DFT results

compound; symmetry; method; result
YInS₃; P2₁/m; r2SCAN+rVV10; "density-of-states mass of conduction electrons 0.99 m_0; effective density of states for electrons at room temperature 2.5e+19 per cm³; ΔE to next CB 0.17 eV; m_h* 1.5 m_0; m_h* (DOS) 1.9 m_0; VB effective density of states at room temperature 6.6e+19 per cm³"
C₃H₅NO₂SZn; P2₁2₁2₁; r2SCAN+rVV10; "density-of-states mass of conduction electrons 3.2 m_0; effective density of states for electrons at room temperature 1.4e+20 per cm³; ΔE to next CB 0.00 eV; m_h* 2.4 m_0; m_h* (DOS) 2.3 m_0; VB effective density of states at room temperature 8.5e+19 per cm³"
RbTl₂In₃Cl₆; C2/m; r2SCAN+rVV10; "density-of-states mass of conduction electrons 0.82 m_0; effective density of states for electrons at room temperature 1.8e+19 per cm³; ΔE to next CB 0.69 eV; m_h* 0.85 m_0; m_h* (DOS) 1.8 m_0; VB effective density of states at room temperature 6e+19 per cm³"
hohmannite (Fe₂O(SO₄)₂·8H₂O); -; r2SCAN+U+rVV10; "density-of-states mass of conduction electrons 14 m_0; effective density of states for electrons at room temperature 1.4e+21 per cm³; splitting between the lowest CB and the next like-spin CB 0.00 eV; E_CBM(opposite spin) − E_CBM 0.08 eV; m_h* 29 m_0; m_h* (DOS) 10 m_0"